DFT results

Formula, Space group, Method, Result
tetragonal SnPd2Y2, "P4/mbm, No. 127", r2SCAN, interband ε2 (3 eV) 16; interband ε2 (5 eV) 6.3
tetragonal ZnIrTi4, "P4/mmm, No. 123", r2SCAN, interband ε2 (3 eV) 14; interband ε2 (5 eV) 9.2
BaMnCuAs2, I-4m2, r2SCAN, interband ε2 (3 eV) 8.9; interband ε2 (5 eV) 7.7
orthorhombic In4NiY, "Cmcm, No. 63", r2SCAN, interband ε2 (0.5 eV) 67; interband ε2 (0.75 eV) 50; interband ε2 (1 eV) 38; interband ε2 (1.25 eV) 37; interband ε2 (1.5 eV) 34; interband ε2 (2 eV) 27
monoclinic La4SiSe2S, "P2/m, No. 10", r2SCAN+rVV10, interband ε2 (3 eV) 5.5; interband ε2 (5 eV) 6.9
cubic In2AgNa3, "Fd-3m, No. 227", r2SCAN, interband ε2 (0.5 eV) 62; interband ε2 (0.75 eV) 44; interband ε2 (1 eV) 52; interband ε2 (1.25 eV) 29; interband ε2 (1.5 eV) 24; interband ε2 (2 eV) 12
BaAcPd2P2, P-3m1, r2SCAN, interband ε2 (3 eV) 7.3; interband ε2 (5 eV) 7.7
CaPdIn4, Pmma, r2SCAN, interband ε2 (0.5 eV) 49; interband ε2 (0.75 eV) 36; interband ε2 (1 eV) 46; interband ε2 (1.25 eV) 56; interband ε2 (1.5 eV) 51; interband ε2 (2 eV) 27